Calculated properties

| Formula | Symmetry | Theory | Result |
|---|---|---|---|
| cubic HgPd | P2_13 | r2SCAN | unit cell volume (8 atoms) 144.9 Å³; volume per atom 18.11 Å³ |
| KGe3P3 | Pmc21 | SevenNet-l3i5 (machine-learned potential) | cell volume 359.3 Å³; number of formula units Z 2 |
| ahrensite (Fe2SiO4) | - | r²SCAN+U | volume of the unit cell (56 atoms) 561.7 Å³ |
| α-WB | I4_1/amd | AM05 | conventional cell volume (16 atoms) 163.2 Å³ |
| tetragonal Ni4Pt4Fe | I4/mmm | PBEsol | unit cell volume (18 atoms) 228.1 Å³; volume per atom 12.67 Å³ |
| CsMg2Zn2As3 | Pmmm | r2SCAN | unit cell volume (8 atoms) 200.2 Å³ |
| rhombohedral Ru4Ti3Sb | R-3m | PBEsol | unit cell volume (hexagonal axes) 349.9 Å³; number of formula units Z 3; volume per atom 14.58 Å³ |
| orthorhombic Al2Ga2B3N7 | Imm2 | r2SCAN | unit cell volume (Z = 2) 240.3 Å³ |
| alpha-SnO | P4/nmm | MACE-MPA-0 (a learned potential that was trained on PBE), at its own relaxed structure and not DFT's | unit cell volume (Z = 2) 76.32 Å³ |
| monoclinic ZrHfCa2O6 | C2/m | HISS+SOC | volume of the conventional unit cell 249.0 Å³; number of formula units Z 2 |
| tetragonal Th3BiTe2 | P4/mmm | r²SCAN+rVV10 | unit-cell volume (Z = 1) 173.8 Å³ |
| rock-salt LiF | - | SevenNet-0 (machine-learned potential) | volume of the unit cell 68.33 Å³; number of atoms in the cell 8 |